With r2SCAN+U, we obtain for cesium iron oxide (Cs2FeO3) in Cmcm (remark: the magnetic order is undecided) a magnetic moment of 4.00 μB per formula unit. Calculations on PtTcP8F24 in P-43m with r2SCAN meta-GGA (remark: the magnetic order is undecided) yield a magnetic moment of 3.00 μB per formula unit.